crystal & space group & theory & result \\
\hline
Ba$_{2}$YCu$_{3}$O$_{6}$F & #47 & r2SCAN+U & magnetic moment per atom 0.0 Bohr magnetons per atom \\
Ta$_{3}$RuB$_{7}$ & #63 & r2SCAN meta-GGA & average interband dielectric loss factor ε″ over the 800–2500 nm band 57 \\
Ba$_{3}$CoO$_{6}$ & #12 & DFT (PBEsol) & lowest zone-center optical phonon frequency (negative if imaginary) 86.01 cm⁻¹ \\
Ti$_{6}$In$_{2}$Ge & #189 & r2SCAN meta-GGA & titanium 3d density of states at the Fermi energy per eV per titanium atom 0.91; indium 5s density of states at the Fermi energy per eV per indium atom 0.019; indium 5p density of states at the Fermi energy per eV per indium atom 0.18; germanium 4s density of states at the Fermi energy per eV per germanium atom 0.003; germanium 4p density of states at the Fermi energy per eV per germanium atom 0.056 \\